When trigonal Hg8N4ICl3 (space group P-3m1, #164) is calculated with PET-OMat-S (machine-learned potential), the volume of the conventional unit cell is 455.6 Å³, the number of formula units Z is 1 and the volume per atom is 28.47 Å³.